DFT results

Within r2SCAN+rVV10, amorphous (PbO)0.571(Bi2O3)0.25(Ga2O3)0.179 (remark: a learned potential made the glass; this method failed its lab check; its conductivities tend to be low) is found to have a κAF at 300 K of 0.390 W/(m K) and a thermal diffusivity a (T = 300 K) of 0.204 mm²/s.